Computed values

## Zr3Ni2AuAl3 [P-62m]
r2SCAN meta-GGA results
cell volume: 151.3 Å³
number of atoms in the cell: 9

## NbZrWN3 [I4mm]
MACE-MPA-0 (machine-learned potential) results
cell volume: 137.2 Å³
number of formula units Z: 2
volume per atom: 11.43 Å³

## SrYAl4 [F-43m]
SevenNet-l3i5 (machine-learned potential) results
cell volume (24 atoms): 523.7 Å³
volume per atom: 21.82 Å³

## Ca3PbFe12Ti16O48 [R3]
r2SCAN+U results
cell volume (hexagonal axes): 2522 Å³
number of atoms in the cell: 240